Computed values

Al3InN4 in #221 | PET-OMat-S (machine-learned potential) | unit cell volume: 78.39 Å³ | number of formula units Z: 1
Ta3V8W in P3m1 | r²SCAN | unit cell volume: 176.4 Å³ | number of atoms in the cell: 12